Computed values

| Crystal | Symmetry | Method | Remark | Result |
|---|---|---|---|---|
| rhombohedral HfGa2MgO6 | R3, no. 146 | LDA | doubtful | hole eff. mass (directional harmonic avg.) 2.123 m_0 |
| tetragonal AlGa2Hf | I4/mmm, no. 139 | r2SCAN | - | Al 3p orbital occupancy per atom 1.8; occupied Al 3p band center relative to the Fermi level -4.02 eV |
| ZnSe | R3m | r2SCAN | - | Zn phonon band center 147 cm⁻¹; Se phonon band center 159 cm⁻¹ |
| orthorhombic cesium diiodobromide (CsI2Br) | Pnma, no. 62 | r2SCAN+rVV10 | - | averaged Cs self-IFC 25 N/m; averaged I self-IFC 56 N/m; averaged Br self-IFC 37 N/m |